{"compound": "Cd1 O6 Rb2 Se2", "space_group": "No. 166", "system": "Cd self-interstitial (Cdᵢ)", "method": "HSE06", "remark": "further charges may be stable", "transition level ε(2+/0) measured from the VBM [eV]": 2.70, "transition level ε(2+/0) measured down from the CBM [eV]": 2.74}
{"compound": "Cu1 Nb1 O3", "space_group": "No. 12", "system": "Nb-site vacancy (VNb), Wyckoff position 4h (0, 0.2, 0.5)", "method": "r2SCAN with HSE06 band edges", "transition level ε(4−/5−) measured from the VBM [eV]": 1.58, "transition level ε(4−/5−) measured down from the CBM [eV]": 0.62}
{"compound": "ordered Sr₀.₅Ca₀.₅Se", "space_group": "No. 129", "system": "Br replacing Se (BrSe), 2c site (0.25, 0.25, 0.38)", "method": "r2SCAN+rVV10 with HSE06 band edges", "remark": "further charges may be stable", "transition level ε(+/0) measured from the VBM [eV]": 2.95, "donor ionization energy (+/0) [eV]": 0.04}
{"compound": "Ba1 In2 O4", "space_group": "No. 11", "system": "interstitial H atom (Hᵢ)", "method": "r2SCAN with HSE06 band edges", "transition level ε(+/−) measured from the VBM [eV]": 3.50, "transition level ε(+/−) measured down from the CBM [eV]": 0.20}
{"compound": "MgCd2ZnSe4", "space_group": "I-4", "system": "Zn vacancy", "method": "DD-RSH-CAM", "remark": "further charges may be stable", "transition level ε(2+/0) measured from the VBM [eV]": 0.84, "transition level ε(2+/0) measured down from the CBM [eV]": 2.01, "transition level ε(0/2−) measured from the VBM [eV]": 1.36, "transition level ε(0/2−) measured down from the CBM [eV]": 1.49}
{"compound": "ordered Mg₀.₅Cd₀.₅O", "space_group": "No. 160", "system": "In replacing Cd (InCd)", "method": "HSE06", "transition level ε(+/0) measured from the VBM [eV]": 2.11, "donor ionization energy (+/0) [eV]": 0.06}
{"compound": "Ag1 Ca1 S3 Sc1", "space_group": "No. 11", "system": "N replacing S (NS), atomic position 2e: 0.57, 0.25, 0.37", "method": "DD-RSH-CAM", "acceptor ionization energy (0/−) [eV]": 0.02, "transition level ε(0/−) measured down from the CBM [eV]": 1.97}
{"compound": "geikielite (MgTiO₃)", "space_group": "No. 148", "system": "Mg-on-Ti antisite (MgTi)", "method": "r2SCAN with HSE06 band edges", "transition level ε(−/2−) measured from the VBM [eV]": 1.86, "transition level ε(−/2−) measured down from the CBM [eV]": 3.45}
{"compound": "ordered AgCd₀.₅Zn₁.₅GaS₄", "space_group": "No. 1", "system": "interstitial H atom (Hᵢ)", "method": "r2SCAN with HSE06 band edges", "transition level ε(+/−) measured from the VBM [eV]": 2.00, "transition level ε(+/−) measured down from the CBM [eV]": 0.66}
{"compound": "Ag3 Nb1 S4", "space_group": "No. 215", "system": "Nb-on-Ag antisite (NbAg)", "method": "HSE06", "transition level ε(+/0) measured from the VBM [eV]": 0.81, "donor ionization energy (+/0) [eV]": 1.75, "acceptor ionization energy (0/−) [eV]": 2.29, "transition level ε(0/−) measured down from the CBM [eV]": 0.27}
{"compound": "wurtzite ZnO", "space_group": "P63mc", "system": "Na on Zn's site next to a vacancy of O", "method": "r²SCAN", "transition level ε(+/−) measured from the VBM [eV]": 1.19}
{"compound": "Bi2(SeO3)3", "space_group": "P21/c", "system": "Pb on Bi's site, site 4e at 0.33 0.13 0.69", "method": "HSE06", "transition level ε(+/−) measured from the VBM [eV]": 1.07, "transition level ε(+/−) measured down from the CBM [eV]": 3.71}
{"compound": "β-Si₃N₄", "system": "H-Ti pair (Hᵢ–Ti_Si)", "method": "PBE0", "remark": "some electrons of Ti_Si–H_i(-3) may be the host's own", "transition level ε(2−/3−) measured from the VBM [eV]": 6.04}
{"compound": "beta-Li₃TaO₄", "system": "O self-interstitial (Oᵢ)", "method": "HSE06", "transition level ε(2+/+) measured from the VBM [eV]": 0.57, "transition level ε(2+/+) measured down from the CBM [eV]": 5.64, "transition level ε(+/0) measured from the VBM [eV]": 1.18, "donor ionization energy (+/0) [eV]": 5.03, "transition level ε(0/2−) measured from the VBM [eV]": 3.88, "transition level ε(0/2−) measured down from the CBM [eV]": 2.33}
{"compound": "Ge1 Mg6 O8", "space_group": "No. 225", "system": "Li replacing Mg (LiMg)", "method": "DD-RSH-CAM", "remark": "further charges may be stable", "acceptor ionization energy (0/−) [eV]": 2.38, "transition level ε(0/−) measured down from the CBM [eV]": 5.89}
{"compound": "cubic Sc2O3", "space_group": "Ia-3", "system": "F on O's site next to F on O's site", "method": "PBE0", "transition level ε(2+/0) measured from the VBM [eV]": 5.39, "acceptor ionization energy (0/−) [eV]": 5.79, "transition level ε(−/2−) measured from the VBM [eV]": 6.03}